DFT results

Task: estimate the r²SCAN+rVV10 with HSE06 band edges result for a TaON(100)/monoclinic BiVO4(010) junction.
Answer: valence band offset (TaON relative to BiVO4) 0.554 eV and conduction band offset (TaON relative to BiVO4) 0.493 eV

Task: estimate the r²SCAN+rVV10 with HSE06 band edges result for F-43m InAs(110) on P21/m HfS3(001).
Answer: valence band offset (InAs relative to HfS3) 0.64 eV and conduction band offset (InAs relative to HfS3) -1.01 eV

Task: estimate the r²SCAN+rVV10 with HSE06 band edges result for a GaP(110)/AlP(110) junction.
Answer: valence band offset (GaP relative to AlP) 0.676 eV and conduction band offset (GaP relative to AlP) 0.623 eV
In the lab, the interface of AlP with GaP (zincblende) shows a valence band offset of 0.55 eV (GaP's edge is the higher).

Task: estimate the r²SCAN+rVV10 with HSE06 band edges result for an InGaSb2(100) [zincblende (110)]/KPrTe2(10-14) junction (remark: 4f levels left out).
Answer: valence band offset (InGaSb2 relative to KPrTe2) 0.90 eV and conduction band offset (InGaSb2 relative to KPrTe2) -0.59 eV

Task: estimate the r²SCAN+rVV10 with HSE06 band edges result for a cubic GaN(111)B/SiC(111)A (F-43m) junction, coincidence cell 4 (remark: not checked against measurements).
Answer: valence band offset (GaN relative to SiC) -1.27 eV
In the lab, the interface of SiC with GaN shows a valence band offset of 1.02 eV (in size, on 6H-SiC, type-II).

Q: What does r²SCAN+rVV10 with HSE06 band edges give for Cmce P(010) on F-43m GaSb(100)?
A: The valence band offset (P relative to GaSb) is -0.19 eV and the conduction band offset (P relative to GaSb) is -0.41 eV.

Q: What does r²SCAN+rVV10 with HSE06 band edges give for a SrCaSi(001)/RuAl2(101) junction?
A: The valence band offset (SrCaSi relative to RuAl2) is -0.780 eV and the conduction band offset (SrCaSi relative to RuAl2) is -0.533 eV.

Q: What does r²SCAN+rVV10 with HSE06 band edges give for a CaMg2N2(0001)/Nb2O5(001) junction?
A: The valence band offset (CaMg2N2 relative to Nb2O5) is 2.71 eV and the conduction band offset (CaMg2N2 relative to Nb2O5) is 1.91 eV.

Q: What does r²SCAN+rVV10 with HSE06 band edges give for a Cs2Se3(010)/Si(100) junction?
A: The valence band offset (Cs2Se3 relative to Si) is -1.07 eV and the conduction band offset (Cs2Se3 relative to Si) is -0.549 eV.

Q: What does hybrid DFT (HSE06) give for a CuBr(110)/Ge(110) junction, coincidence cell 2 (remark: this method missed its lab check)?
A: The valence band offset (CuBr relative to Ge) is -0.55 eV and the conduction band offset (CuBr relative to Ge) is 0.92 eV.
In experiments on the interface of Ge with CuBr, the valence band offset is 0.7 eV (in size, photoemission) and the conduction band offset is 1.6 eV (CuBr's edge is the higher, photoemission).

Q: What does r²SCAN+rVV10 with HSE06 band edges give for an orthorhombic SrZrO3(001)/BaSnO3(110) junction, coincidence cell 2?
A: The valence band offset (SrZrO3 relative to BaSnO3) is 0.159 eV and the conduction band offset (SrZrO3 relative to BaSnO3) is 2.88 eV.

Task: estimate the r²SCAN+rVV10 with HSE06 band edges result for Pnma InSbS3(001) on C2/c Al2Ge2O7(100).
Answer: valence band offset (InSbS3 relative to Al2Ge2O7) 2.78 eV and conduction band offset (InSbS3 relative to Al2Ge2O7) -0.723 eV